Computed values

formula	space group	system	functional	result
CsSr5N10	P4/nmm	-	r²SCAN+rVV10	largest atomic moment 0.26 μB; magnetisation 0.00 T; size of the spin polarisation at Fermi level 10 %
MnFeNi6	P4/mmm	-	DFT (PBEsol)	resistivity at 300 K (a) 3.0 μΩ cm; resistivity at 300 K (c) 3.1 μΩ cm
Ba3Pd4Zn4	I-43m	-	r2SCAN meta-GGA	interband ε2 (3 eV) 10; interband ε2 (5 eV) 4.5
La3PtN	Pnma	-	r2SCAN meta-GGA	mean Bader basin volume (La) 23.8 Å³; mean Bader basin volume (Pt) 36.5 Å³; mean Bader basin volume (N) 15.8 Å³
Ni5Pt	Cmmm	-	DFT (PBEsol)	electron phonon coupling lambda (carriers by spin, minority) 0.36; transport electron phonon coupling (carriers by spin, minority) 0.39
KBr2Cl	R-3m	-	r2SCAN meta-GGA	energy of formation -1.06 eV per atom
Y3BiSb2	P-3m1	-	HSE06 hybrid DFT	calculated band gap with spin-orbit coupling 0.00 eV
AuBiOTe	Cmme	3 GPa	HSE06 hybrid DFT	volume 20.9 Å³ per atom